Computed values

Experiment gives HgIn2Te4 (I-4) a band gap of 0.86 eV (defect chalcopyrite, 298 K, structure assignment uncertain). At the GW (G0W0 from r2SCAN) level, defect chalcopyrite HgIn₂Te₄ shows a computed bandgap of 1.4 eV.
At the hybrid DFT (HSE06) level, SrFe₄P₁₂ [Im-3] shows a computed bandgap of 0.0 eV.
At the hybrid DFT (HSE06) level, Hg₃MnO₂F₆ [P-3m1] shows a computed bandgap of 3.8 eV.
According to CAM-B3LYP, Sr₂CaV₂O₈ [Cm] has a computed bandgap of 8.5 eV.
According to DFT (r2SCAN), BaSrCdP₂ [Cmc2₁] (cell parameters taken from BaSrZnP₂) has a computed bandgap of 1.3 eV.
According to hybrid DFT (HSE06), CsTaBr₃ [P6₃/mmc] has a computed bandgap of 0.0 eV.
At the hybrid DFT (HSE06) level, Ba₈EuB₆N₁₂ [Pm-3m] shows a computed bandgap of 1.9 eV.
At the DFT (r2SCAN) level, ZrBe₅ [P6/mmm] shows a computed bandgap of 0.0 eV.